First-principles data

According to hybrid DFT (HSE06), tetragonal PtSe (platinum selenide) [No. 131] (temperature: 300) has a HSE06 BTE lattice thermal conductivity κ_L in the best-conducting direction at 300 K of 50.53 W m-1 K-1, an isotopically pure mean κ_L at 300 K (HSE06, BTE) of 49.97 W m-1 K-1, a proportion of heat-carrying phonon scattering due to 4-phonon interactions at 300 K (Peierls-Boltzmann equation, HSE06 hybrid functional) of 7.9 %, a MFP below which phonons contribute 50% of κ_lat at 300 K (HSE06, BTE) of 220.7 nm, a phonon thermal conductivity along a at 300 K from the BTE with HSE06 force constants of 50.53 W m-1 K-1 and a lattice thermal conductivity along the b axis at 300 K from the Boltzmann transport equation with HSE06 of 50.53 W m-1 K-1.
At the hybrid DFT (HSE06) level, orthorhombic SrPt3O6 (strontium platinum oxide) [No. 65] (temperature: 300) shows a HSE06 BTE lattice thermal conductivity κ_L in the best-conducting direction at 300 K of 58.59 W m-1 K-1, an isotopically pure mean κ_L at 300 K (HSE06, BTE) of 51.20 W m-1 K-1, a proportion of heat-carrying phonon scattering due to 4-phonon interactions at 300 K (Peierls-Boltzmann equation, HSE06 hybrid functional) of 5.9 %, a MFP below which phonons contribute 50% of κ_lat at 300 K (HSE06, BTE) of 216.3 nm, a phonon thermal conductivity along a at 300 K from the BTE with HSE06 force constants of 47.21 W m-1 K-1 and a lattice thermal conductivity along the b axis at 300 K from the Boltzmann transport equation with HSE06 of 45.61 W m-1 K-1.